r2SCAN gives KAlTe2 [C2/c] a volume of the unit cell of 596.2 Å³ and a number of formula units Z of 4.
PBEsol gives LiTaOsSn [F-43m, No. 216] a volume of the unit cell of 249.0 Å³ and a number of formula units Z of 4.
r2SCAN predicts that NaSn3Se6 [P21/m, No. 11] has a volume of the unit cell of 545.6 Å³ and a number of formula units Z of 2.
PBE predicts that Mg2Si [P-62m] has a volume of the unit cell (9 atoms) of 177.4 Å³.
rev-vdW-DF2 gives ZrTiS4 [P-3m1, No. 164] a volume of the unit cell (6 atoms) of 124.2 Å³.
r²SCAN+rVV10 predicts that NaAlSn5 [P1, No. 1] has a volume of the unit cell (Z = 1) of 220.6 Å³.
r2SCAN predicts that ScMgHf [P-3m1, No. 164] has a volume of the unit cell (6 atoms) of 140.4 Å³.
HSE06 gives Nb3Ge5As [C2, No. 5] a volume of the unit cell (18 atoms) of 288.1 Å³.